First-principles data

r2SCAN+rVV10 run on MnW4(NO)(N3)23 [P1] finished: unit-cell volume (Z = 1) = 1073 Å³
DFT-r2SCAN run on Mg3Ni2Ge [Fd-3m] finished: unit-cell volume (Z = 16) = 1473 Å³